Task: estimate the r2SCAN with HSE06 band edges result for N on O's site in InGaO3 (space group R-3) (in the growth that favours it most) (remark: further charges may be stable).
Answer: formation energy at the VBM for charge state +3 -1.01 eV, formation energy at the VBM for charge state +2 -0.05 eV, formation energy at the VBM for charge state +1 1.46 eV, formation energy at the VBM for charge state 0 2.85 eV and formation energy at the VBM for charge state -1 5.10 eV

Q: What does r2SCAN give for CaFeAsF (space group P4/nmm)?
A: The constant-volume specific heat capacity at 298 K is 0.481 J g⁻¹ K⁻¹.

Q: What does r2SCAN give for hexagonal Ce3CdAlS7 (space group P6_3, No. 173)?
A: The number of electrons in occupied 3p states per S atom is 4.7 and the sulfur 3p band centre (filled states only, valence band top at zero) is -3.08 eV.

Q: What does HSE06 give for BaSr5TiO8 (space group Immm) (far pair)?
A: The shortest Ba···Ba pair distance d_min is 7.160 Å.

Q: What does r2SCAN give for orthorhombic Zr3Pt3ZnAl2 (space group Amm2, No. 38)?
A: The reflectivity (450 nm) is 51 %, the reflectivity (550 nm) is 58 %, the reflectivity (633 nm) is 59 % and the reflectivity (650 nm) is 58 %.

Task: estimate the r2SCAN with HSE06 band edges result for interstitial Li in tetragonal PtS (space group P4_2/mmc, No. 131) (at the chemical potential limit most favorable to the defect).
Answer: energy of defect formation with the Fermi level at the gap centre 0.49 eV

Task: estimate the r2SCAN result for tetragonal Zn4SbSe2Br (space group I-42m, No. 121).
Answer: energy relative to competing phases 43 meV atom⁻¹

Task: estimate the r2SCAN+rVV10 result for alpha-Bi (at T = 300 K).
Answer: median mean free path Λ of thermal energy carriers 23 nm, median vg (heat carriers) 1.2 km/s and κ-weighted median phonon relaxation time 19 ps

Task: estimate the BEEF-vdW result for tetragonal RuCo4Ga3 (space group P4/mmm, No. 123).
Answer: net spin moment 0.18 μ_B/atom

Task: estimate the r2SCAN+U result for MgCrF4 (space group C2/c) (at 300 K).
Answer: 100 × F_cubic/F_harmonic at classical thermal displacements 20, percentage contribution of four-phonon processes to the scattering of heat-carrying phonons 16 and percentage contribution of tunneling to thermal conductivity 11

Task: estimate the r2SCAN result for tetragonal Ca2C (space group P4/mmm, No. 123).
Answer: Ca 3d projected DOS at the Fermi level (states/eV per Ca atom) 0.86 and C 2p projected DOS at the Fermi level (states/eV per C atom) 0.32

Q: What does r2SCAN give for cubic CuHfF6 (space group Fm-3m, No. 225)?
A: The ρ is 4.60 g/cm³.

Q: What does r2SCAN give for monoclinic AgGa9Al2 (space group C2/m, No. 12)?
A: The number of electrons in occupied 4d states per Ag atom is 9.7, the EF-referenced center of mass of the occupied Ag 4d partial DOS is -5.51 eV, the number of electrons in occupied 4s states per Ga atom is 1.2, the EF-referenced center of mass of the occupied Ga 4s partial DOS is -5.78 eV, the number of electrons in occupied 4p states per Ga atom is 1.9 and the EF-referenced center of mass of the occupied Ga 4p partial DOS is -4.16 eV.

Task: estimate the r2SCAN+U result for orthorhombic RaGd2CoO5 (space group Immm, No. 71).
Answer: spacing between the uppermost valence band and the next one of like spin 0.17 eV

Q: What does r2SCAN with HSE06 band edges give for a vacant Mg site in rhombohedral MgSn(BO3)2 (space group R-3, No. 148) (remark: further charges may be stable)?
A: The (-/2-) level relative to the valence band maximum is 2.25 eV and the (-/2-) level's depth below the conduction band minimum is 3.59 eV.

Task: estimate the r2SCAN result for tetragonal Rh4Ga3Si (space group I4/mmm, No. 139).
Answer: imaginary part of the interband dielectric function at 0.5 eV 26, imaginary part of the interband dielectric function at 0.75 eV 14, imaginary part of the interband dielectric function at 1 eV 17, imaginary part of the interband dielectric function at 1.25 eV 18, imaginary part of the interband dielectric function at 1.5 eV 15 and imaginary part of the interband dielectric function at 2 eV 14